{"compound": "triclinic VCl4", "space_group": "No. 2", "method": "r2SCAN+U+rVV10", "modulus of elasticity in shear [GPa]": 5.4, "modulus of elasticity [GPa]": 13.4, "Poisson's ratio (μ)": 0.24, "density [g/cm3]": 2.29, "incompressibility K [GPa]": 8.6, "A^U": 0.19}
{"compound": "α-Na2B4O7", "space_group": "P-1", "method": "GGA-PBEsol", "unit-cell parameter a [Å]": 6.552, "cell length b [Å]": 8.674, "c [Å]": 10.515, "interaxial angle alpha [°]": 93.15, "β [°]": 94.49, "interaxial angle gamma [°]": 90.72}
{"compound": "Y3Ni7Zn2", "space_group": "R-3m", "method": "r²SCAN", "electric field gradient Vzz at Zn [×10²¹ V/m²]": -5.70, "Zn quadrupolar asymmetry parameter ηQ": 0.00, "abs(CQ) for Zn [MHz]": 16.8, "highest nuclear quadrupole resonance frequency of zinc [MHz]": 5.05}
{"compound": "SrMgZn2Ga2", "space_group": "P-3m1", "system": "on the lattice of SrMgAg2Ga2", "method": "r²SCAN", "average nearest-neighbor distance [Å]": 2.804, "avg. NN distance at the Zn site (7 neighbors) [Å]": 2.816}
{"compound": "Ca3NTe", "space_group": "Pm-3m", "method": "r²SCAN", "ħω_p (intraband, unscreened) [eV]": 3.61, "first (lowest) plasmon energy [eV]": 10.47, "solar energy absorption of an opaque layer [%]": 62, "light transmittance τv of a 10 nm layer [%]": 87, "mean imaginary dielectric constant ε₂ due to interband transitions at wavelengths of 800 to 2500 nm": 7.8}
{"compound": "Na5Er4Si4O16F", "space_group": "I-4", "system": "at 300 K", "method": "r²SCAN", "lattice thermal conductivity along the a axis [W/m·K]": 1.7, "lattice thermal conductivity κl in the b direction [W/m·K]": 1.7, "LTC along the c-axis [W/m·K]": 2.4}
{"compound": "SrBiS2F", "space_group": "P4/nmm", "system": "Cl on S's site, site 2c at 0.25 0.25 0.81", "method": "HSE", "remark": "further charges may be stable; By its imaginary polar vibration the perfect crystal would distort at 0 K, and these numbers are for the undistorted form", "trap level Et − Ev (0/+1) [eV]": 1.22, "trap depth Ec − Et (0/+1) [eV]": 0.00}
{"compound": "A15 Fe", "space_group": "Pm-3n", "system": "+2.4% biaxial strain in the (001) plane", "method": "HSE", "electronic density of states near the Fermi level (within about 0.2 eV) [states/eV per atom]": 0.347, "spin polarization ratio near the Fermi energy [%]": -33.67, "highest spin magnetic moment among all atomic sites [μB]": 3.197, "strain-induced change in total energy [meV/atom]": 13.83, "mean biaxial stress (tension positive) [GPa]": 7.337, "experiment": "unstrained Fe (γ, Fm-3m): ordered moment = 0.7 μB (for Fe, neutron diffraction)"}
{"compound": "MnV3Se6", "space_group": "R3", "method": "r²SCAN", "ρλ figure of merit along the worst transport axis [×10⁻¹⁶ Ω m²]": 870, "spin polarization of the current [%]": 98}
{"compound": "tetragonal Na2Gd2Ti3O10", "space_group": "No. 139", "method": "r²SCAN", "hole eff. mass (ab plane) [m0]": 1.8}
{"compound": "orthorhombic SrLaTiO4", "space_group": "No. 39", "method": "r2SCAN+U", "formation energy relative to the convex hull [meV/atom]": 18, "density [g/cm3]": 5.72}
{"compound": "rhombohedral ZnSnF6", "space_group": "No. 148", "system": "Li_Zn center, in the growth that favours it most", "method": "r2SCAN with HSE06 band edges", "remark": "further charges may be stable", "energy of formation for net charge +1 with the electron chemical potential at the VBM [eV]": 2.27, "energy of formation for net charge 0 with the electron chemical potential at the VBM [eV]": 1.30, "energy of formation for net charge -1 with the electron chemical potential at the VBM [eV]": 3.29}
{"compound": "monoclinic BiRuSe", "space_group": "No. 14", "system": "at 300 K", "method": "r²SCAN", "ω at 50% κph accumulation (100 nm grains) [cm-1]": 65, "ω at 90% κph accumulation (100 nm grains) [cm-1]": 145}
{"compound": "La2Pd4AgGa3", "space_group": "P-4m2", "method": "r²SCAN", "mean Bader effective charge QB of La [e]": 1.62, "mean Bader effective charge QB of Pd [e]": -0.85, "mean Bader effective charge QB of Ag [e]": -0.26, "mean Bader effective charge QB of Ga [e]": 0.14}
{"compound": "tetragonal BeSiSb2", "space_group": "No. 122", "method": "r2SCAN+rVV10", "distance between the nearest beryllium and antimony atoms [Å]": 2.44, "distance between the nearest silicon and antimony atoms [Å]": 2.58}
{"compound": "Ni3Pt0.25Al0.75", "space_group": "No. 221", "system": "disordered solid solution", "method": "r²SCAN", "formation energy [eV/atom]": -0.32}
{"compound": "Pt(111) on LiNbO3(11−20) (lithium niobate structure)", "method": "r2SCAN+rVV10 with HSE06 band edges", "barrier height ΦBn [eV]": 1.58}
{"compound": "tetragonal CaNi4As3", "space_group": "No. 123", "method": "r²SCAN", "temperature coefficient of resistance (TCR) at 300 K [% per K]": 0.35, "77 K resistivity [μΩ-cm]": 6.6, "resistivity of a 8 nm nanowire along the most favorable of the three axes at 300 K [μΩ-cm]": 40, "current-weighted electron mean free path at 300 K [nm]": 3.4, "τ_Drude (300 K) [fs]": 7.0, "κe (Wiedemann–Franz, 300 K) [W/m·K]": 21}
{"compound": "Si3Ge(112) [diamond structure (110)] covered by HfSiO4(101)", "method": "r2SCAN+rVV10 with HSE06 band edges", "valence band step from Si3Ge to HfSiO4 [eV]": -3.07, "conduction band step from Si3Ge to HfSiO4 [eV]": 3.39}
{"compound": "rhombohedral Na4Cr3NpS8", "space_group": "No. 166", "method": "r²SCAN", "formation energy [eV/atom]": -1.38}
{"compound": "tetragonal Mg3AgGa2", "space_group": "No. 123", "method": "r²SCAN", "ε2^inter(0.5 eV)": 134, "ε2^inter(0.75 eV)": 74, "ε2^inter(1 eV)": 36, "ε2^inter(1.25 eV)": 16, "ε2^inter(1.5 eV)": 9.5, "ε2^inter(2 eV)": 7.4}
{"compound": "monoclinic CaLaMnCrO6", "space_group": "No. 7", "method": "r2SCAN+U and HSE06", "single-crystal elastic constant C44 [GPa]": 108, "single-crystal elastic constant C55 [GPa]": 106, "single-crystal elastic constant C66 [GPa]": 108, "single-crystal elastic constant C15 [GPa]": -0.9, "single-crystal elastic constant C25 [GPa]": 1.6, "single-crystal elastic constant C35 [GPa]": -2.5}
{"compound": "orthorhombic Rb2Cr3As3", "space_group": "No. 38", "method": "r²SCAN", "magnon bandwidth [meV]": 428}
{"compound": "Ca6Cd2N", "space_group": "Fm-3m", "system": "-0.5% biaxial strain in the (111) plane", "method": "BEEF-vdW", "electronic density of states near the Fermi level (within about 0.2 eV) [states/eV per atom]": 0.812, "strain-induced change in total energy [meV/atom]": 0.353, "mean biaxial stress (tension positive) [GPa]": -0.342}